Simulation summary

crystal & space group & functional & result \\
\hline
La2Pt3ZnAl4 & P-4m2, no. 115 & r2SCAN & formation energy from the elements -1.03 eV per atom \\
γ-brass Rh2Zn11 & - & r2SCAN & interband ε2 at 3 eV 19; interband ε2 at 5 eV 9.0 \\
KCm(NH2)4 & C2/c, no. 15 & r2SCAN & total magnetic moment 0.00 μB per formula unit \\
AgTiTeO6 & C2/c, no. 15 & r2SCAN & second-order elastic constant C44 27.9 GPa; second-order elastic constant C55 30.4 GPa; second-order elastic constant C66 57.5 GPa; second-order elastic constant C15 9.6 GPa; second-order elastic constant C25 3.1 GPa; second-order elastic constant C35 14.5 GPa \\